First-principles data

La₂TiFeO₆ (R3̄, #148) / SevenNet-l3i5 (machine-learned potential) / conventional cell volume (hexagonal axes, 30 atoms): 380.7 Å³ / volume per atom: 12.69 Å³
Pt₃Si (Pm3̄m, #221) / r²SCAN / conventional cell volume: 58.41 Å³ / number of atoms in the cell: 4
MoCu₃ (P4/mmm, #123) / PET-OMAD-S (machine-learned potential) / conventional cell volume: 49.48 Å³ / number of formula units Z: 1 / volume per atom: 12.37 Å³
NiAs-type TiS / GGA-PBEsol / conventional cell volume (Z = 2): 57.18 Å³